Computed values

- B6 Sc2 Ta1 (space group P6/mmm, hexagonal): r²SCAN unscreened plasma energy of free electrons 5.08 eV, lowest plasmon 21.42 eV, sunlight absorbed by an opaque piece 50 %, daylight through a 10 nm film 25 %, width of hyperbolic range 0.00 eV, mean interband ε2 from 800 to 2500 nm 8.7
- P6 Sr3 Tm2 U1 (space group C2/m, monoclinic): r2SCAN+rVV10 volume 25 Å³/atom
- monoclinic ZrO2 (space group P21/c), N on O's site next to Si on Zr's site: HSE (remark: the host may rearrange around N_O(+3)) binding energy (positive if they attract) (N_O(+3) + Si_Zr(0) → N_O–Si_Zr(+3)) 2.58 eV
- H1 S2 Sb1 (space group C2/m, monoclinic), biaxially strained by +2.4% in the (010) plane: PBEsol+D3(BJ) volume 19 Å³/atom